Calculated properties

FeNb2S4 (P-3m1); r2SCAN+SOC; magnetic anisotropy energy density: 0.39 MJ/m³; magnetocrystalline anisotropy (MCA): 0.29 meV per magnetic atom
FePd5 (P-62m); r2SCAN+SOC; magnetic anisotropy energy density: -0.62 MJ/m³; magnetocrystalline anisotropy (MCA): -0.34 meV per magnetic atom; spin part of the magnetisation: 0.67 T
MnRh3S4 (P-43m); r2SCAN+SOC; magnetic anisotropy energy density: -0.62 MJ/m³; magnetocrystalline anisotropy (MCA): -0.61 meV per magnetic atom
AlCrSbO6 (P42nm); r2SCAN+SOC; magnetic anisotropy energy density: 0.068 MJ/m³; magnetocrystalline anisotropy (MCA): 0.038 meV per magnetic atom
BaMn2Sb2 (I4/mmm); r2SCAN+SOC; magnetic anisotropy energy density: 0.62 MJ/m³; magnetocrystalline anisotropy (MCA): 0.27 meV per magnetic atom
Co2PdGe2 (P4/mbm); r2SCAN+SOC; magnetic anisotropy energy density: 0.13 MJ/m³; magnetocrystalline anisotropy (MCA): 0.027 meV per magnetic atom
MnRhPdZn (F-43m); r2SCAN+SOC; magnetic anisotropy energy density: 1.31 MJ/m³; magnetocrystalline anisotropy (MCA): 0.46 meV per magnetic atom
MnPd14Sn (P4/mmm); r2SCAN+SOC; magnetic anisotropy energy density: -0.10 MJ/m³; magnetocrystalline anisotropy (MCA): -0.15 meV per magnetic atom; spin part of the magnetisation: 0.29 T
TiV6Cr2 (C2/m); r2SCAN+SOC; magnetic anisotropy energy density: 0.022 MJ/m³; spin part of the magnetisation: 0.19 T
Ti3WMn2 (P4/mmm); r2SCAN+SOC; magnetic anisotropy energy density: 2.23 MJ/m³; magnetocrystalline anisotropy (MCA): 0.65 meV per magnetic atom
TiMnCo2Pt2Al2 (P-4m2); r2SCAN+SOC; magnetic anisotropy energy density: -4.92 MJ/m³; magnetocrystalline anisotropy (MCA): -1.1 meV per magnetic atom; spin part of the magnetisation: 0.75 T
Rb2MnBr6 (Fm-3m); r2SCAN+SOC; magnetic anisotropy energy density: 0.023 MJ/m³